Au4RhSc (C2/m, #12)
functional: DFT (r2SCAN)
cell volume V: 203.9 Å³
number of atoms in the cell: 12

HfNiSi (F-43m, #216)
functional: DFT-PBEsol
cell volume V (12 atoms): 187.2 Å³
volume per atom: 15.60 Å³

(N2S3)(HSO4) (P-1)
functional: r2SCAN+D4
cell volume V: 324.7 Å³
number of atoms in the cell: 22

Al2MgRh3 (P-3m1, #164)
functional: DFT (r2SCAN)
cell volume V (Z = 1): 81.66 Å³
volume per atom: 13.61 Å³

Al3Ge2In3Ni (P-62m, #189)
functional: DFT-PBEsol
cell volume V (9 atoms): 166.2 Å³

V4GaGe (P4/mmm)
functional: DFT (r2SCAN)
cell volume V (6 atoms): 81.64 Å³

B4Ru5U2 (Pbam, #55)
functional: DFT (r2SCAN)
cell volume V (Z = 2): 276.8 Å³

Li2NaRbS2 (P4mm, #99)
functional: PET-OMat-S (machine-learned potential)
cell volume V: 134.1 Å³
number of atoms in the cell: 6
volume per atom: 22.35 Å³